Computed values

| crystal | space group | case | functional | adsorption energy E$_{ads}$ of H at the r2SCAN level [eV] |
|---|---|---|---|---|
| Sn$_{5}$Ni$_{2}$ | I4/mmm, tetragonal | (105) surface plane | r2SCAN | 0.03 |